Simulation summary

| Compound | Symmetry | System | Theory | Remark | Formation energy E_f [eV] |
|---|---|---|---|---|---|
| BaV6O11 | Cmcm, No. 63 | Vac_O^× defect, at (0, 0.33, 0.08), Wyckoff 8f, μ_O at the O-rich limit | r²SCAN+U | - | 4.66 |
| CuCoNiS4 | Imma, No. 74 | Cu_Ni^× defect, 28-atom supercell, elemental reference states | DFT-PBEsol | - | 1.24 |
| TiNbWN3 | P3m1, No. 156 | V_N^× defect (next to 3 Nb and 3 W), 24-atom supercell, elemental reference states | DFT (LDA) | doubtful: it includes the strain energy of another functional's geometry | 4.84 |
| KBr3 | R-3m | neutral K vacancy, 32-atom cell, Br-rich | PET-OMat-S (machine-learned potential) | - | -0.38 |
| Ti5TaIn4 | P4/mmm | neutral Ta vacancy, 40-atom cell, from the pure elements | PET-MAD-S 1.6 (machine-learned potential) | - | 2.41 |
| In3Al5PAs7 | Pm | neutral As-on-In antisite (site 2 of 3), 32-atom cell, from the pure elements | DFT-r2SCAN | - | 2.05 |
| La3Rh2In3 | P31m, No. 157 | In_i^× defect, 24-atom supercell, elemental reference states | DFT-PBEsol | - | -0.39 |
| La6Bi3SbTe2 | C2/m, No. 12 | V_La^× defect (next to 3 Bi and 3 Te), 36-atom supercell, elemental reference states | r²SCAN+D3(BJ) | doubtful: it includes the strain energy of another functional's geometry | 3.00 |
| HfPdNiAl | P-3m1, No. 164 | Al_i^× defect, 32-atom supercell, elemental reference states | DFT (LDA) | doubtful: it includes the strain energy of another functional's geometry | -0.24 |
| Ca2ScPt4Si3 | C222 | neutral O interstitial, 30-atom cell, from the pure elements | MS0 | doubtful: it includes the strain energy of another functional's geometry | -3.12 |
| wurtzite-stannite Cu2CdSiS4 | - | V_S^× defect, S-rich | r²SCAN+rVV10 | - | 2.86 |
| Hf2ZrS4Se2 | - | V_Hf^× defect (site 2 of 2) in a sheet, 36-atom supercell, elemental reference states | SevenNet-l3i5+D3(BJ) (machine-learned potential) | - | 7.12 |